First-principles data

compound & space group & system & theory & result \\
\hline
2H-tin disulfide & P3̄m1, No. 164 & - & r2SCAN+rVV10 & Λ at κ_cum/κL = 0.5 (r2SCAN phonon BTE, 300 K) 65.4 nm; directionally averaged lattice thermal conductivity κl at 300 K for a monoisotopic composition (Peierls–Boltzmann equation, r2SCAN) 11.78 W m⁻¹ K⁻¹; τ_4ph⁻¹/τ_tot⁻¹ for heat-carrying modes (r2SCAN-BTE, T = 300 K) 4 %; lattice thermal conductivity along the most conductive direction at 300 K (dispersion-corrected r2SCAN) 16.2 W m⁻¹ K⁻¹ \\
terbium oxychloride (TbOCl) & R3̄m, No. 166 & - & r2SCAN+rVV10 & Λ at κ_cum/κL = 0.5 (r2SCAN phonon BTE, 300 K) 48.6 nm; directionally averaged lattice thermal conductivity κl at 300 K for a monoisotopic composition (Peierls–Boltzmann equation, r2SCAN) 13.85 W m⁻¹ K⁻¹; τ_4ph⁻¹/τ_tot⁻¹ for heat-carrying modes (r2SCAN-BTE, T = 300 K) 4 %; lattice thermal conductivity along the most conductive direction at 300 K (dispersion-corrected r2SCAN) 19.7 W m⁻¹ K⁻¹ \\
strontium uranate (SrUO₄) & Cmmm, No. 65 & temperature: 300 & r2SCAN & Λ at κ_cum/κL = 0.5 (r2SCAN phonon BTE, 300 K) 15.9 nm \\